DFT results

With r2SCAN+U, we obtain for Ni5 O24 P6 Te1 (space group R3, #146) a splitting between the top valence band and the next same-spin band of 0.05 eV.